DFT (r2SCAN) run on Sc5HfAl6 [Immm] finished: states at Fermi level with spin-orbit coupling = 0.45 per eV per atom, cohesive energy with spin-orbit coupling = 4.40 eV/atom
r²SCAN+D3(BJ)-ATM run on La₃O₄Br [P4/mmm] finished: lowest optical phonon at the zone centre (negative if imaginary) = 37.24 cm⁻¹, mean electronic relative permittivity = 4.113, long-wavelength refractive index (mean over directions) = 2.028, birefringence (extraordinary less ordinary index) = -0.155
DFT (r2SCAN) run on InYSr [P4/nmm] finished: elastic constant (C11) = 51.3 GPa, elastic constant (C12) = 11.8 GPa, elastic constant (C13) = 28.5 GPa, elastic constant (C33) = 51.1 GPa, elastic constant (C44) = 14.4 GPa, elastic constant (C66) = 23.6 GPa
hybrid DFT (HSE06) run on ZnCu₂GeSe₂S₂ [Pmn2₁], Al incorporated on the Zn sublattice (remark: further charges may be stable) finished: transition level above valence band (+1/0) = 1.44 eV, transition level below conduction band (+1/0) = 0.02 eV
HSE06+D3 run on C₇H₇NO₃Se [P-1] finished: volume = 10.3 Å³/atom
r²SCAN+rVV10 run on OsSe₆ [P-1] finished: net moment = 0.00 μB/atom
r²SCAN+rVV10 with HSE06 band edges run on cubic TiC(100)/trigonal HfS₂(0001) contact (remark: this method failed a lab check: a barrier's change between two metals on one substrate) finished: electron barrier = 0.25 eV, hole barrier = 1.60 eV
DFT (r2SCAN) run on SrBiO₅N [Cm] (remark: signs depend on the cell's orientation) finished: piezoelectric stress coefficient (e11) = -0.10 C/m², piezoelectric stress coefficient (e12) = 0.03 C/m², piezoelectric stress coefficient (e13) = 0.13 C/m², piezoelectric stress coefficient (e15) = 0.05 C/m², piezoelectric stress coefficient (e24) = -0.03 C/m², piezoelectric stress coefficient (e26) = -0.04 C/m²